First-principles data

Compound & Space group & Theory & Result \\
\hline
FeCuSi & Cmcm & PBEsol+DMFT & electronic specific heat coefficient 13.407 mJ/(mol K²) \\
tetragonal CaO$_{2}$SSn & P4mm, #99 & r²SCAN & constant-volume heat capacity (Cv, 50 K) 16.0 J/(mol K); constant-volume heat capacity (Cv, 100 K) 47.5 J/(mol K); constant-volume heat capacity (Cv, 200 K) 86.0 J/(mol K); constant-volume heat capacity (Cv, 298 K) 103.0 J/(mol K); constant-volume heat capacity (Cv, 600 K) 118.5 J/(mol K); constant-volume heat capacity (Cv, 1000 K) 122.5 J/(mol K) \\
NiAlON & P4/nmm & r²SCAN & E$_{hull}$ 332 meV atom⁻¹; cohesive energy 5.29 eV atom⁻¹; total density of states (TDOS) at E$_{F}$ 0.15 per eV per atom; Sommerfeld constant without mass enhancement 1.40 mJ/(mol K²); ρ$_{calc}$ 4.72 g/cm^3 \\
monoclinic Ag$_{2}$HgS$_{3}$SeSi & Cm, #8 & r²SCAN & lattice vibrational entropy at 50 K 73.6 J/(mol K); lattice vibrational entropy at 100 K 142.4 J/(mol K); lattice vibrational entropy at 200 K 243.2 J/(mol K); lattice vibrational entropy at 298 K 312.8 J/(mol K); lattice vibrational entropy at 600 K 444.8 J/(mol K); lattice vibrational entropy at 1000 K 545.6 J/(mol K) \\